Compound, Symmetry, System, Functional, Remark, Result, experimental value
BaAlRuO₆, P312, -, r2SCAN, -, mean atomic volume 14.0 Å^3/atom, -
B₂O₃, Imm2, temperature: 300, HSE06, -, "lattice part of the thermal conductivity parallel to c at room temperature (Boltzmann transport theory, HSE06 hybrid DFT) 107.86 W m⁻¹ K⁻¹", B2O3 (amorphous): thermal conductivity = 0.58 W/(m K) (300 K)
a-Si-Ti-O (cation ratio Si:Ti = 88:12), -, -, r²SCAN+rVV10, a learned potential made the glass; the cells have voids, high-frequency relative permittivity (ε∞) 2.40; εs 4.61, -
CaCu(PO₄)(OH), P2₁2₁2₁, (1 0 0) surface, r2SCAN, -, γ_surf 0.69 J m⁻², -
HfGeTe, P4/nmm, holes, HSE06 with spin–orbit coupling, -, max. power factor/τ (T = 900 K) 2.3 ×10¹⁰ W/(m K² s), -
Lu₄B₃C₄, P-1, -, r2SCAN, -, mean atomic volume 12.5 Å^3/atom, -
C21H30CuF6Sb, R3, -, r²SCAN+rVV10, -, me* 3.80 m_0, -
CaAs₂, Cmcm, -, r2SCAN, -, unscreened Drude plasma energy 5.19 eV; lowest of the three principal unscreened plasma energies 0.92 eV; lowest plasmon frequency 16.22 eV; negative of the ratio of the real to the imaginary part of the permittivity at 633 nm 0.52; solar absorptivity of the opaque material 39 %, -
Ge6SiO8, F-43m, -, PBEsol, -, me* 0.56 m_0, -
BaGa₂, Imma, -, r2SCAN, -, reflectance (λ = 450 nm) 61 %; reflectance (λ = 550 nm) 59 %; reflectance (λ = 633 nm) 58 %; reflectance (λ = 650 nm) 57 %, -
Ca₅Pd₂In, I4/mcm, "(1 0 1) surface, outermost layer Ca, subsurface Ca and Pd", r2SCAN, -, work function φ 2.62 eV, -
Fe₄MnCoPt₂, P-6m2, (1+1) SL, optB88-vdW, doubtful, net spin moment 1.27 μ_B/atom, -
half-Heusler TiNiSb, -, "Bi_Sb defect, sublattice concentration 1/8", PBEsol, -, density of states N(E) averaged over approximately EF ± 0.4 eV 1.266 states/eV per atom, -
MgNbTeO6, P-31c, -, r2SCAN, -, net spin moment 0.11 μ_B/atom, -
La₂Ni₃Cu, Fmmm, -, r2SCAN, -, stiffness matrix element C44 17.8 GPa; stiffness matrix element C55 21.4 GPa; stiffness matrix element C66 21.6 GPa, -
V₃N₂, R-3c, -, r2SCAN, -, phonon cut-off frequency ν_max 656 1/cm; first moment of the normalized phonon density of states 392 1/cm; Debye temperature ΘD based on the mean phonon frequency ⟨ω⟩ 753 K; widest gap in the phonon density of states 161 1/cm; zero-point energy correction 73.0 meV atom⁻¹; isochoric specific heat capacity (298 K) 0.507 kJ/(kg K), -